Simulation summary

[r²SCAN] Rh3Pd2Pt3 in C2/m: mean Bader charge on rhodium atoms = 0.17 e, mean Bader charge on palladium atoms = 0.04 e, mean Bader charge on platinum atoms = -0.20 e
[r²SCAN] La3RuAg in P-1, #2: mean Bader charge on lanthanum atoms = 1.01 e, mean Bader charge on ruthenium atoms = -1.71 e, mean Bader charge on silver atoms = -1.33 e
[r²SCAN] Y2Pd3Ag4 in C2/m, #12: mean Bader charge on yttrium atoms = 1.73 e, mean Bader charge on palladium atoms = -0.71 e, mean Bader charge on silver atoms = -0.33 e
[r²SCAN] Pt2ZnGa in P4/mmm, #123: mean Bader charge on platinum atoms = -0.75 e, mean Bader charge on zinc atoms = 0.69 e, mean Bader charge on gallium atoms = 0.80 e